Computed values

DFT-r2SCAN gives Cs3GaSn4 [No. 59] a number of electrons in occupied 5p states per Cs atom of 5.9, a cesium 5p band centre (filled states only, Fermi level at zero) of -10.34 eV, a number of electrons in occupied 4s states per Ga atom of 1.2, a gallium 4s band centre (filled states only, Fermi level at zero) of -6.46 eV, a number of electrons in occupied 4p states per Ga atom of 2.3 and a gallium 4p band centre (filled states only, Fermi level at zero) of -3.09 eV.